DFT results

Formula & Space group & Functional & Remark & Result \\
\hline
MgAs2 & I4_122 & r2SCAN+rVV10 & - & unit cell volume (12 atoms) 286.3 Å³ \\
RuLaBaO4 & I4mm & DFT-PBEsol & - & unit cell volume 197.5 Å³; number of formula units Z 2 \\
LuCu4In & F-43m & DFT (LDA) & - & unit cell volume 340.1 Å³; number of atoms in the cell 24 \\
CdTl2GeSe4 & I-42m & DFT-PBEsol & - & unit cell volume (16 atoms) 420.4 Å³; volume per atom 26.28 Å³ \\
NH4PO3 & P212121 & r2SCAN+rVV10 & - & unit cell volume 320.8 Å³; number of formula units Z 4 \\
WLaN2 & C2/m & HISS & - & unit cell volume 113.4 Å³; number of formula units Z 2; volume per atom 14.17 Å³ \\
VK2Br6 & C2/m & MACE-MPA-0 (machine-learned potential) & - & unit cell volume (18 atoms) 609.8 Å³ \\
Al2GaN3 & Cmc2_1 & DFT-PBEsol & - & unit cell volume (24 atoms) 258.2 Å³; volume per atom 10.76 Å³ \\
Ti3C & Immm & DFT (r2SCAN) & - & unit cell volume (Z = 2) 116.8 Å³ \\
PtCoMoTa & Pmmm & DFT-PBEsol & - & unit cell volume 57.08 Å³; number of formula units Z 1; volume per atom 14.27 Å³ \\
VNa3B6O13 & P2_12_12_1 & RPBE & it relaxed far from the starting structure & unit cell volume 1095 Å³; number of atoms in the cell 92 \\
Na3Ru2O6 & Cm & DFT (r2SCAN) & - & unit cell volume 275.7 Å³; number of atoms in the cell 22; volume per atom 12.53 Å³ \\
AgSeO2F & P2_1/m & SevenNet-0 (machine-learned potential) & - & unit cell volume 172.3 Å³; number of atoms in the cell 10 \\
In2CaSe4 & R-3m & r2SCAN+rVV10 & - & unit cell volume (hexagonal axes) 612.1 Å³; number of formula units Z 3 \\
CuIrCoTi & P4_222 & PET-OMat-S (machine-learned potential) & - & unit cell volume 211.1 Å³; number of atoms in the cell 16; volume per atom 13.19 Å³ \\
FeMn3Ge2 & Amm2 & DFT (r2SCAN) & - & unit cell volume 166.4 Å³; number of atoms in the cell 12; volume per atom 13.87 Å³ \\